Calculations on monoclinic MoMn2BiO8 (C2/m, no. 12) with PBE+U yield a cell volume of 619.7 Å³ and a number of atoms in the cell of 48.
With r²SCAN, we obtain for CaHo2Zn3 (P4/mmm) a cell volume of 135.8 Å³ and a number of formula units Z of 1.
Calculations on monoclinic Mg5Zn21Ga2Se28 (Cm, no. 8) with r²SCANh yield a cell volume (112 atoms) of 2630 Å³.
Calculations on triclinic SrGd11Cu3ThO24 (P1, no. 1) with HSE yield a cell volume of 559.2 Å³ and a number of formula units Z of 1.
Calculations on orthorhombic Th2Pd3Ge4 (Amm2, no. 38) with r²SCAN yield a cell volume of 704.9 Å³ and a number of formula units Z of 4.
With SCAN, we obtain for Nb3MoRu2 (P4/mmm) a cell volume of 96.37 Å³ and a number of atoms in the cell of 6.
Calculations on tetragonal MnFeSi4 (P4/mmm, no. 123) with r²SCAN yield a cell volume of 75.17 Å³ and a number of atoms in the cell of 6.
With r²SCAN+U+rVV10, we obtain for orthorhombic MgW2O6 (Pmn21, no. 31) a cell volume (Z = 2) of 205.9 Å³.